Calculated properties

r2SCAN+rVV10 predicts that ordered CdTe₀.₇₅S₀.₂₅ (P-43m, No. 215) has a computed band gap of 1.01 eV. HSE gives CaIn₂PbCl₆ (R3, No. 146) a computed band gap of 4.24 eV. PBEsol+DMFT predicts that MgPt2Ni (I4/mmm) has a computed band gap of 0.00 eV. HSE predicts that CrHfNbO₆ (P4₂nm, No. 102) has a computed band gap of 3.68 eV. r²SCAN predicts that YAu₃In (Pmmn, No. 59) has a computed band gap of 0.00 eV. HSE gives NiSeO (P2₁3, No. 198) a computed band gap of 0.00 eV. HSE gives Hf₂HgI₂Br₂ (C2/m, No. 12) (remark: doubtful: it relaxed to a cell whose proportions differ from the given one's by over 8%) a computed band gap of 1.24 eV. vdW-DF-cx predicts that Ga₂SbS (C2/m, No. 12) has a computed band gap of 0.00 eV.